Computed values

DFT-r2SCAN gives ordered Hf0.5Ti0.5AgGe2 in #99 a spectral extent of optical hyperbolicity of 0.00 eV and a mean interband ε″ (800–2500 nm) of 42.
DFT-r2SCAN gives AgCu3Ca2Ge4 in #115 a spectral extent of optical hyperbolicity of 0.00 eV and a mean interband ε″ (800–2500 nm) of 30.
DFT-r2SCAN gives PtTi10Sb5 in #97 a spectral extent of optical hyperbolicity of 0.00 eV and a mean interband ε″ (800–2500 nm) of 43.
DFT-r2SCAN predicts that AlNi6Zr in #123 has a spectral extent of optical hyperbolicity of 0.00 eV and a mean interband ε″ (800–2500 nm) of 39.
DFT-r2SCAN gives Ti4AlC2Bi in #187 a spectral extent of optical hyperbolicity of 0.00 eV and a mean interband ε″ (800–2500 nm) of 35.
DFT-r2SCAN gives La12ScAl3 in P4/mmm a spectral extent of optical hyperbolicity of 0.00 eV and a mean interband ε″ (800–2500 nm) of 53.
DFT-r2SCAN gives GaPt4Ca2Si3 in #115 a spectral extent of optical hyperbolicity of 0.00 eV and a mean interband ε″ (800–2500 nm) of 44.
DFT-r2SCAN predicts that Mo6VTa in #65 has a spectral extent of optical hyperbolicity of 0.00 eV and a mean interband ε″ (800–2500 nm) of 34.
DFT-r2SCAN gives PuSe in R-3m a spectral extent of optical hyperbolicity of 0.00 eV and a mean interband ε″ (800–2500 nm) of 28.
DFT-r2SCAN predicts that Mg2Zn2Sn in Cmmm has a spectral extent of optical hyperbolicity of 0.00 eV and a mean interband ε″ (800–2500 nm) of 30.
DFT-r2SCAN predicts that Al4InAu3Ca2 in #115 has a spectral extent of optical hyperbolicity of 0.00 eV and a mean interband ε″ (800–2500 nm) of 29.
DFT-r2SCAN gives Ni2Zr2Sc in #12 a spectral extent of optical hyperbolicity of 0.00 eV and a mean interband ε″ (800–2500 nm) of 43.
DFT-r2SCAN predicts that In2Ni4Ca in #140 has a spectral extent of optical hyperbolicity of 0.00 eV and a mean interband ε″ (800–2500 nm) of 38.
DFT-r2SCAN predicts that Au2AgSc in #59 has a spectral extent of optical hyperbolicity of 0.00 eV and a mean interband ε″ (800–2500 nm) of 35.
DFT-r2SCAN gives SrPt2InSn in P21/m a spectral extent of optical hyperbolicity of 0.00 eV and a mean interband ε″ (800–2500 nm) of 39.
DFT-r2SCAN gives Hf3Zr2Rh2 in C2/m a spectral extent of optical hyperbolicity of 0.00 eV and a mean interband ε″ (800–2500 nm) of 47.
DFT-r2SCAN gives In8AuY2 in #123 a spectral extent of optical hyperbolicity of 0.00 eV and a mean interband ε″ (800–2500 nm) of 52.
DFT-r2SCAN predicts that NiHf4P in #124 has a spectral extent of optical hyperbolicity of 0.00 eV and a mean interband ε″ (800–2500 nm) of 45.
r2SCAN+rVV10 gives YScSbSe in R3m a spectral extent of optical hyperbolicity of 0.06 eV and a mean interband ε″ (800–2500 nm) of 14.
DFT-r2SCAN gives CuMg2Ba in #63 a spectral extent of optical hyperbolicity of 0.00 eV and a mean interband ε″ (800–2500 nm) of 34.
DFT-r2SCAN predicts that Nb4W5Mo in P4/mmm has a spectral extent of optical hyperbolicity of 0.00 eV and a mean interband ε″ (800–2500 nm) of 31.
DFT-r2SCAN predicts that SnRh9Hf2 in #123 has a spectral extent of optical hyperbolicity of 0.00 eV and a mean interband ε″ (800–2500 nm) of 55.
DFT-r2SCAN predicts that Ag3Mg2Ge in #194 has a spectral extent of optical hyperbolicity of 0.00 eV and a mean interband ε″ (800–2500 nm) of 38.
DFT-r2SCAN predicts that RhBa3C4 in #12 has a spectral extent of optical hyperbolicity of 0.02 eV and a mean interband ε″ (800–2500 nm) of 3.3.